Simulation summary

DFT-HSE06 gives Ta2Hf5 (#139) a unit cell volume of 303.1 Å³ and a number of formula units Z of 2. DFT-r2SCAN gives Sc3PtAg2 (#123) a unit cell volume of 114.8 Å³ and a number of atoms in the cell of 6. DFT-r2SCAN predicts that palladium cobalt oxide delafossite has a unit cell volume (hexagonal axes, 12 atoms) of 122.8 Å³ and a volume per atom of 10.23 Å³. MACE-MPA-0 (machine-learned potential) predicts that ScIrRu2 (P4/mmm) has a unit cell volume (Z = 1) of 60.91 Å³ and a volume per atom of 15.23 Å³. DFT-r2SCAN gives LaMo2Si2B (#123) a unit cell volume (6 atoms) of 102.1 Å³ and a volume per atom of 17.01 Å³. rVV10 predicts that indium tribromide (#12) has a unit cell volume (Z = 4) of 505.7 Å³. PET-MAD-S 1.6 (machine-learned potential) predicts that TaHfC2 (#187) has a unit cell volume (12 atoms) of 149.0 Å³. HISS gives ZrTi2Ta6 (#12) a unit cell volume of 332.4 Å³, a number of atoms in the cell of 18 and a volume per atom of 18.47 Å³. DFT-PBEsol gives TaMo (I4/mmm) a unit cell volume of 261.6 Å³ and a number of atoms in the cell of 16. PET-MAD-S 1.6 (machine-learned potential) predicts that TiPtSi (#186) has a unit cell volume (6 atoms) of 92.02 Å³. r²SCAN+rVV10 gives MgCr2VS6 (#148) a unit cell volume (hexagonal axes, Z = 3) of 535.5 Å³. optPBE-vdW gives Ba2Zn7Ge (#115) a unit cell volume (Z = 1) of 229.6 Å³ and a volume per atom of 22.96 Å³. DFT-r2SCAN gives ThAlGe (#109) a unit cell volume of 270.0 Å³, a number of formula units Z of 4 and a volume per atom of 22.50 Å³. Stillinger-Weber (force field) gives Hg2STe (R3m) a unit cell volume (hexagonal axes) of 348.1 Å³ and a number of atoms in the cell of 12. PBE0 gives K2TlCl3 (Cmmm) a unit cell volume of 675.1 Å³, a number of formula units Z of 4 and a volume per atom of 28.13 Å³. DFT-HSE06 predicts that K2Li2PbO4 (#12) has a unit cell volume of 243.3 Å³ and a number of atoms in the cell of 18.